Li2CrCl4 [C2/c] | r²SCAN+U | bulk modulus: 29 GPa
ErRh3B [Pm-3m, No. 221] | r2SCAN meta-GGA (remark: metallic, and in good metals electrons carry most of the heat) | bulk over shear modulus: 2.07 | longitudinal sound speed: 5.40 km/s | transverse sound speed: 2.93 km/s | mean sound speed: 3.27 km/s | Debye temperature: 401 K | minimum lattice thermal conductivity: 1.1 W/(m K)
Mg2CdSnS4 [R3m, No. 160] | PET-MAD-S 1.6 (machine-learned potential) | lowest optical phonon at the zone centre (negative if imaginary): 55.39 cm⁻¹
NH4CsCl2 [I41/amd, No. 141] | r2SCAN meta-GGA | field gradient Vzz (Cl): 2.17 ×10²¹ V/m² | field gradient's asymmetry (Cl): 0.72 | quadrupole coupling size (Cl): 4.29 MHz | highest NQR line (Cl): 2.33 MHz
NbVN2 [P-6m2, No. 187] | HSE06 hybrid DFT | density of states within about 0.4 eV of the Fermi level: 0.197 states/eV per atom
Ba2Np3S8 [C2/m, No. 12] | r²SCAN+rVV10 | electron effective mass: 11.00 m_e
digallium pentatelluride (Ga2Te5) [Cc, No. 9] | r²SCAN+rVV10 and r²SCAN | largest shear thickness coupling k2: 21.4 % | largest clamped film e31f: 1.38 C/m² | largest harvesting figure: 3.7 GPa
YWN3 [Pm, No. 6] | r2SCAN meta-GGA | energy above hull: 81 meV/atom | cohesive energy: 6.43 eV/atom | density: 6.86 g/cm³ | formation energy with spin-orbit coupling: -1.130 eV/atom
YbRhO3 [Cmcm, No. 63] | r2SCAN meta-GGA | magnetic moment: 0.00 μB/atom
Bi2Te3 [P-3m1] | HSE06+SOC | undoped Seebeck coefficient (a, 300 K): -119 μV/K | undoped Seebeck coefficient (a, 600 K): -80 μV/K | undoped Seebeck coefficient (a, 900 K): -63 μV/K | undoped Seebeck coefficient (c, 300 K): 399 μV/K | undoped Seebeck coefficient (c, 600 K): 298 μV/K | undoped Seebeck coefficient (c, 900 K): 257 μV/K
FeTiTe [F-43m, No. 216], for T = 600 K | r2SCAN meta-GGA | frequency below which heat is carried (50%): 93 cm-1 | frequency below which heat is carried (90%): 231 cm-1
BaRuIrP2 [I-4m2, No. 119] | r2SCAN meta-GGA | field gradient Vzz (P): -2.76 ×10²¹ V/m² | field gradient's asymmetry (P): 0.85
C4H3Cl2NS [P21/c] | rVV10 | calculated smallest direct gap: 2.986 eV
ZnF3 [R-3c, No. 167] | r2SCAN meta-GGA | interband ε2 (3 eV): 0.39 | interband ε2 (5 eV): 0.17
double perovskite tricalcium tungstate, holes | r²SCAN+SOC (remark: The holes are so heavy that they may hop rather than move in bands, which the calculation assumes) | Seebeck coefficient at 300 K (doping 1e+18 per cm³): 780 μV/K | Seebeck coefficient at 300 K (doping 1e+19 per cm³): 581 μV/K | Seebeck coefficient at 300 K (doping 1e+20 per cm³): 384 μV/K | Seebeck coefficient at 300 K (doping 1e+21 per cm³): 191 μV/K
ScTiAs [P4/nmm] | r2SCAN meta-GGA | bulk modulus: 115 GPa